When hexagonal Zn2InGaO5 in P6_3/mmc, #194 is calculated with self-consistent phonons (a learned potential corrected by r2SCAN, on DFT's structure as the potential relaxed it when warm), the onset temperature of phonon stability (SCPH, ML potential corrected to r²SCAN) is 0.0 K, the lowest cell-doubling ω_static (SCPH, 300 K, r2SCAN-corrected MLP) is 97 cm^-1, the static frequency of the lowest-lying zone-centre optic mode at 300 K by SCPH with an interatomic potential corrected to the r2SCAN level is 38 cm^-1, the static frequency of the softest supercell mode at 300 K from SCPH with an r2SCAN-corrected MLIP is 38 cm^-1, the SCPH phonon entropy Sph(300 K) from an ML potential with an r²SCAN correction is 180.0 J/(mol K) and the vibrational free energy F_vib at T = 300 K (SCPH, r²SCAN-corrected ML potential) is 35.1 meV/atom. We ran self-consistent phonons (a learned potential corrected by r2SCAN, on DFT's structure as the potential relaxed it when warm) on half-Heusler ErAuSn in F-43m and found that its onset temperature of phonon stability (SCPH, ML potential corrected to r²SCAN) is 0.0 K, its lowest cell-doubling ω_static (SCPH, 600 K, r2SCAN-corrected MLP) is 56 cm^-1, its static frequency of the lowest-lying zone-centre optic mode at 600 K by SCPH with an interatomic potential corrected to the r2SCAN level is 125 cm^-1, its SCPH static frequency of the lowest Γ-point optical mode (if polar) at 600 K with an r2SCAN-corrected MLIP is 125 cm^-1, its static frequency of the softest supercell mode at 600 K from SCPH with an r2SCAN-corrected MLIP is 38 cm^-1 and its SCPH phonon entropy Sph(600 K) from an ML potential with an r²SCAN correction is 179.1 J/(mol K). When Y6WO12 (R-3) is measured, the standard entropy is 383 J/(mol K). When Y6WO12 in R-3 is calculated with self-consistent phonons (a learned potential corrected by r2SCAN, on DFT's structure as the potential relaxed it when warm), the onset temperature of phonon stability (SCPH, ML potential corrected to r²SCAN) is 0.0 K, the lowest cell-doubling ω_static (SCPH, 300 K, r2SCAN-corrected MLP) is 73 cm^-1, the static frequency of the lowest-lying zone-centre optic mode at 300 K by SCPH with an interatomic potential corrected to the r2SCAN level is 113 cm^-1, the static frequency of the softest supercell mode at 300 K from SCPH with an r2SCAN-corrected MLIP is 66 cm^-1, the SCPH phonon entropy Sph(300 K) from an ML potential with an r²SCAN correction is 378 J/(mol K) and the vibrational free energy F_vib at T = 300 K (SCPH, r²SCAN-corrected ML potential) is 35.1 meV/atom. We ran self-consistent phonons (a learned potential corrected by r2SCAN, on DFT's structure as the potential relaxed it when warm) on nadorite (PbSbO2Cl) and found that its onset temperature of phonon stability (SCPH, ML potential corrected to r²SCAN) is 0.0 K, its lowest cell-doubling ω_static (SCPH, 300 K, r2SCAN-corrected MLP) is 25 cm^-1, its static frequency of the lowest-lying zone-centre optic mode at 300 K by SCPH with an interatomic potential corrected to the r2SCAN level is 57 cm^-1, its static frequency of the softest supercell mode at 300 K from SCPH with an r2SCAN-corrected MLIP is 18 cm^-1, its SCPH phonon entropy Sph(300 K) from an ML potential with an r²SCAN correction is 160.5 J/(mol K) and its vibrational free energy F_vib at T = 300 K (SCPH, r²SCAN-corrected ML potential) is -12.0 meV/atom. When trigonal SrCu2GeS4 in P3_221, #154 is calculated with self-consistent phonons (a learned potential corrected by r2SCAN, on DFT's structure as the potential relaxed it when warm), the onset temperature of phonon stability (SCPH, ML potential corrected to r²SCAN) is 0.0 K, the lowest cell-doubling ω_static (SCPH, 300 K, r2SCAN-corrected MLP) is 29 cm^-1, the static frequency of the lowest-lying zone-centre optic mode at 300 K by SCPH with an interatomic potential corrected to the r2SCAN level is 47 cm^-1, the static frequency of the softest supercell mode at 300 K from SCPH with an r2SCAN-corrected MLIP is 29 cm^-1, the SCPH phonon entropy Sph(300 K) from an ML potential with an r²SCAN correction is 256.8 J/(mol K) and the vibrational free energy F_vib at T = 300 K (SCPH, r²SCAN-corrected ML potential) is -15.6 meV/atom.